Q: What does PET-MAD-S 1.6 (machine-learned potential) give for orthorhombic Be4SnSSe4 [Imm2]?
A: The cell volume V is 390.9 Å³ and the number of atoms in the cell is 20.

Q: What does PBEsol give for rhombohedral CuCo [R-3m]?
A: The cell volume V (hexagonal axes, 6 atoms) is 65.68 Å³ and the volume per atom is 10.95 Å³.

Task: estimate the PBE result for AlGa2N3 [P3m1].
Answer: cell volume V 68.35 Å³ and number of formula units Z 1

Q: What does SevenNet-0 (machine-learned potential) give for hexagonal WSi2?
A: The cell volume V is 123.0 Å³ and the number of atoms in the cell is 9.

Task: estimate the PBEsol result for orthorhombic AlGa5P6 [Pmm2].
Answer: cell volume V 242.1 Å³ and number of atoms in the cell 12

Task: estimate the PBEsol result for Sr2SH2 [I4/mmm].
Answer: cell volume V (10 atoms) 182.5 Å³

Q: What does r2SCAN+rVV10 give for rhombohedral BiAs3Te6 [R-3m]?
A: The cell volume V (hexagonal axes) is 1801 Å³ and the number of atoms in the cell is 60.

Q: What does rev-vdW-DF2 give for cubic GeSe2 [Pa-3]?
A: The cell volume V is 302.5 Å³, the number of atoms in the cell is 12 and the volume per atom is 25.20 Å³.